Simulation summary

Crystal	Space group	Functional	Remark	Result
Ba3 N4 Sn3	No. 2	DFT (r2SCAN)	-	cell volume (20 atoms) 511.0 Å³
Y2RuSi	Amm2	DFT (r2SCAN)	-	cell volume 175.3 Å³; number of atoms in the cell 8; volume per atom 21.91 Å³
SrAl2Ge2	P-3m1	DFT (r2SCAN)	-	cell volume (5 atoms) 115.5 Å³
Bi1 P3 Sb4 Sr4	No. 107	DFT-PBEsol	-	cell volume (Z = 2) 718.6 Å³
Fe2 Nd1 Si2	No. 139	TM	-	cell volume 149.5 Å³; number of atoms in the cell 10
B2 Co5 Li1 Tb2	No. 127	DFT-PBE	-	cell volume (Z = 2) 254.4 Å³
Cl4 Gd3 La1 O4	No. 38	DFT (r2SCAN)	-	cell volume 432.7 Å³; number of formula units Z 2
Ag1 In3 K2 Se6	No. 15	revPBE+D3	-	cell volume 2852 Å³; number of formula units Z 8
As1 Sb1 Se2 Te1	No. 10	DFT (LDA)	-	cell volume 260.0 Å³; number of atoms in the cell 10
Mn1 Si2 W1	No. 38	PET-OMat-S (machine-learned potential)	-	cell volume (8 atoms) 104.8 Å³
alpha-titanium nitride iodide	-	PBE+D3(BJ)	-	cell volume (Z = 2) 122.5 Å³; volume per atom 20.42 Å³
ordered InP$_{0.4}$As$_{0.6}$	No. 119	GFN1-xTB (tight binding)	-	cell volume (20 atoms) 548.8 Å³
F1 Li1 Mo1 O3	No. 12	hybrid DFT (HSE06)	-	cell volume (Z = 4) 307.0 Å³
Cr1 O5 Pt1 Y1	No. 31	r2SCAN+U	-	cell volume (Z = 4) 352.3 Å³; volume per atom 11.01 Å³
S1 Sb4 Se1	No. 7	DFT-PBEsol	-	cell volume 308.3 Å³; number of formula units Z 2
Lu1 Ni2 Sb2 Y1	No. 115	PET-OMAD-S (machine-learned potential)	-	cell volume 121.3 Å³; number of formula units Z 1
K1 Mn1 Sb1	No. 129	PET-OMat-S (machine-learned potential)	-	cell volume (6 atoms) 185.4 Å³
V4P2O	P-6m2	DFT-PBEsol	-	cell volume 89.70 Å³; number of formula units Z 1; volume per atom 12.81 Å³
NbRu2RhAl2	P2/m	HISS	-	cell volume (6 atoms) 83.39 Å³
SrAg2GeS3Se	P1	DFT (r2SCAN)	-	cell volume (8 atoms) 187.2 Å³
TlIn2NpI6	R3	r2SCAN+rVV10	-	cell volume (hexagonal axes) 1365 Å³; number of atoms in the cell 30
Ga2Te5	I4/m	LAK	-	cell volume 500.2 Å³; number of atoms in the cell 14; volume per atom 35.73 Å³
Bi1 Nb6 Te1	No. 200	revTPSS	-	cell volume (8 atoms) 147.0 Å³
niobium dioxide	No. 141	MACE-MPA-0 (machine-learned potential)	-	cell volume (12 atoms) 154.0 Å³
Co1 Cu2 Pt8	No. 12	DFT (r2SCAN)	-	cell volume 316.6 Å³; number of atoms in the cell 22
ordered Sc$_{0.5}$In$_{0.5}$N	No. 166	DFT-PBE	-	cell volume (hexagonal axes) 294.7 Å³; number of atoms in the cell 24
Al1 Ga5 In1 Sb7	No. 160	GAM	-	cell volume (hexagonal axes) 1362 Å³; number of atoms in the cell 42
Ca6 N6 O1 W2	No. 148	DFT (r2SCAN)	-	cell volume (hexagonal axes) 737.3 Å³; number of formula units Z 3
Ge2 Mn2 Y1	No. 139	hybrid DFT (HSE06)	doubtful	cell volume (10 atoms) 190.3 Å³
WSn2	P6222	CHGNet 0.3.0 (machine-learned potential)	-	cell volume 183.2 Å³; number of formula units Z 3
Ag2 I4 Pb1	No. 12	DFT-PBEsol	-	cell volume 515.1 Å³; number of atoms in the cell 14; volume per atom 36.79 Å³
BaAgMnAlS4	I-4	hybrid DFT (HSE06)	-	cell volume (16 atoms) 373.6 Å³; volume per atom 23.35 Å³